Computed values

According to r2SCAN+rVV10 with HSE06 band edges, the point defect Te_i in sulvanite-type Cu3TaTe4 (remark: further charges may be stable) has a charge-state transition level (1+/0) referenced to the VBM of 0.65 eV and a charge-state transition level (1+/0) under the CBM of 1.07 eV.

According to r2SCAN+rVV10, the (10-10) surface of CsScCl3 (P63/mmc) (ending in CsCl over 2 Cl) has a work function φ of 1.31 eV.